{"formula": "hexagonal Mg3Zr4 intermetallic", "sg": "P63/m", "xc": "SG4", "density of states within about 0.4 eV of the Fermi level [states/eV per atom]": 0.879}
{"formula": "cubic zirconium indium carbide (Zr3InC)", "sg": "Pm-3m", "case": "substitutional Nb on the Zr site, x_Nb = 8.33%", "xc": "TM", "remark": "doubtful: the cells may differ in a second way, such as a distortion that only some of them made, so their differences needn't come from the stated change", "density of states within about 0.4 eV of the Fermi level [states/eV per atom]": 0.566}